Simulation summary

With PBE, we obtain for CdSTe4 (space group Pmn21) a unit cell volume of 407.0 Å³, a number of atoms in the cell of 12 and a volume per atom of 33.92 Å³.
With PBEsol, we obtain for LiPbN (space group P6_3mc) a cell volume of 99.72 Å³ and a number of atoms in the cell of 6.
Calculations on HfW2TiO8 (space group Pm) with PBEsol yield a volume of the unit cell of 135.4 Å³, a number of formula units Z of 1 and a volume per atom of 11.28 Å³.
Calculations on KYSTe (space group R3m) with r2SCAN yield a unit cell volume (hexagonal axes) of 365.3 Å³ and a number of atoms in the cell of 12.
Calculations on HfAl12 (space group Fm-3m) with r2SCAN yield a volume of the unit cell of 1266 Å³, a number of atoms in the cell of 52 and a volume per atom of 24.35 Å³.
With MACE-MPA-0 (machine-learned potential), we obtain for TaCuS2 (space group P6_3mc) a conventional cell volume of 132.2 Å³ and a number of formula units Z of 2.
With PBEsol, we obtain for RbLiBr2 (space group Immm) a volume of the unit cell of 489.0 Å³ and a number of formula units Z of 4.
With WC, we obtain for Hf4ZrO10 (space group C2/m) a cell volume of 321.4 Å³ and a number of formula units Z of 2.
With r2SCAN, we obtain for Zr2CuAl (space group Fm-3m) a volume of the conventional unit cell of 294.1 Å³ and a number of formula units Z of 4.
Calculations on KZrS2 (space group R-3m) with r2SCAN+rVV10 yield a cell volume (hexagonal axes, Z = 3) of 266.0 Å³ and a volume per atom of 22.17 Å³.
Calculations on Al4Sb2AsP (space group P-42m) with PET-MAD-S 1.6 (machine-learned potential) yield a unit-cell volume of 203.4 Å³ and a number of formula units Z of 1.
With HSE06, we obtain for Lu2Ge2O7 (space group P41212) a volume of the conventional unit cell of 557.0 Å³ and a number of formula units Z of 4.
With r2SCAN, we obtain for TaRh (space group P4/mmm) a unit cell volume (Z = 1) of 31.22 Å³.
Calculations on Sc2Ge2Te5 (space group P-3m1) with rev-vdW-DF2 yield a cell volume (9 atoms) of 256.8 Å³.
Calculations on Pt6BBi2 (space group C2/m) with r2SCAN yield a cell volume V (18 atoms) of 306.7 Å³.
With r2SCAN+rVV10, we obtain for ZrSnSe2S2 (space group P-3m1) a volume of the unit cell of 147.7 Å³ and a number of formula units Z of 1.
Calculations on ThZr2O6 (space group P-1) with r2SCAN yield a cell volume of 923.8 Å³, a number of atoms in the cell of 72 and a volume per atom of 12.83 Å³.
With PET-OMat-S (machine-learned potential), we obtain for antifluorite Mg2Sn (space group Fm-3m) a cell volume of 315.2 Å³ and a number of atoms in the cell of 12.
With PBE, we obtain for MgAl2PbO6 (space group P4/mmm) a volume of the conventional unit cell of 106.4 Å³ and a number of formula units Z of 1.
With r2SCAN, we obtain for BaAlSiH (space group P3m1) a unit cell volume of 84.84 Å³ and a number of atoms in the cell of 4.
With rVV10, we obtain for Tl2Ga2Se3Te (space group R3m) a cell volume V (hexagonal axes, 24 atoms) of 732.1 Å³.
Calculations on CeRuGe (space group P4/nmm) with r2SCAN yield a conventional cell volume (6 atoms) of 126.4 Å³ and a volume per atom of 21.06 Å³.
Calculations on BeSiBiSb (space group Cc) with PBEsol yield a volume of the conventional unit cell (Z = 4) of 406.4 Å³.
With r2SCAN, we obtain for AgCuCdSnSe4 (space group I-4) a volume of the unit cell of 419.0 Å³, a number of atoms in the cell of 16 and a volume per atom of 26.19 Å³.